First-principles data

DFT (r2SCAN) gives cubic B3 Ba4 K1 P6 in No. 229 a V/N of 30.6 Å3/atom.